{"formula": "Tm₃Au₃Sb₄", "sg": "I4̄3d, no. 220", "case": "at T = 600 K", "xc": "r²SCAN", "phonon frequency at 50% of cumulative κ_lat (grain size 100 nm) [cm-1]": 27, "phonon frequency at 90% of cumulative κ_lat (grain size 100 nm) [cm-1]": 76}
{"formula": "MgZn3S4", "sg": "P-43m", "case": "at 300 K", "xc": "r²SCAN", "phonon frequency at 50% of cumulative κ_lat (grain size 100 nm) [cm-1]": 65, "phonon frequency at 90% of cumulative κ_lat (grain size 100 nm) [cm-1]": 131}
{"formula": "BaSrF₂", "sg": "R3̄m, no. 166", "case": "at T = 300 K", "xc": "r²SCAN", "phonon frequency at 50% of cumulative κ_lat (grain size 100 nm) [cm-1]": 56, "phonon frequency at 90% of cumulative κ_lat (grain size 100 nm) [cm-1]": 96}
{"formula": "Ag₃TaTe₂Se₂", "sg": "Cmm2, no. 35", "case": "at T = 300 K", "xc": "r2SCAN+rVV10", "phonon frequency at 50% of cumulative κ_lat (grain size 100 nm) [cm-1]": 23, "phonon frequency at 90% of cumulative κ_lat (grain size 100 nm) [cm-1]": 47}
{"formula": "SrAl₄O₇", "sg": "Pmn2₁, no. 31", "case": "at T = 300 K", "xc": "r²SCAN", "phonon frequency at 50% of cumulative κ_lat (grain size 100 nm) [cm-1]": 310, "phonon frequency at 90% of cumulative κ_lat (grain size 100 nm) [cm-1]": 575}
{"formula": "Sr₇CaPd₂O₁₂", "sg": "R32, no. 155", "case": "at T = 600 K", "xc": "r²SCAN", "phonon frequency at 50% of cumulative κ_lat (grain size 100 nm) [cm-1]": 70, "phonon frequency at 90% of cumulative κ_lat (grain size 100 nm) [cm-1]": 191}
{"formula": "gamma-MnO₂", "sg": "C2/m, no. 12", "case": "at T = 300 K", "xc": "r2SCAN+U", "phonon frequency at 50% of cumulative κ_lat (grain size 100 nm) [cm-1]": 181, "phonon frequency at 90% of cumulative κ_lat (grain size 100 nm) [cm-1]": 332}
{"formula": "RhBr₃", "sg": "C2/m, no. 12", "case": "at T = 300 K", "xc": "r2SCAN+rVV10", "phonon frequency at 50% of cumulative κ_lat (grain size 100 nm) [cm-1]": 48, "phonon frequency at 90% of cumulative κ_lat (grain size 100 nm) [cm-1]": 110}
{"formula": "Ca2PN3", "sg": "Cmce", "case": "at 600 K", "xc": "r²SCAN", "phonon frequency at 50% of cumulative κ_lat (grain size 100 nm) [cm-1]": 112, "phonon frequency at 90% of cumulative κ_lat (grain size 100 nm) [cm-1]": 510}
{"formula": "Ca₂Mn₂O₂SeS", "sg": "Cm, no. 8", "case": "at T = 300 K", "xc": "r²SCAN", "phonon frequency at 50% of cumulative κ_lat (grain size 100 nm) [cm-1]": 67, "phonon frequency at 90% of cumulative κ_lat (grain size 100 nm) [cm-1]": 181}
{"formula": "Cu₂GaAlTe₄", "sg": "I4̄, no. 82", "case": "at T = 600 K", "xc": "r2SCAN+rVV10", "phonon frequency at 50% of cumulative κ_lat (grain size 100 nm) [cm-1]": 44, "phonon frequency at 90% of cumulative κ_lat (grain size 100 nm) [cm-1]": 96}
{"formula": "Cu₂MoSe₄", "sg": "P4̄2m, no. 111", "case": "at T = 600 K", "xc": "r2SCAN+rVV10", "phonon frequency at 50% of cumulative κ_lat (grain size 100 nm) [cm-1]": 46, "phonon frequency at 90% of cumulative κ_lat (grain size 100 nm) [cm-1]": 98}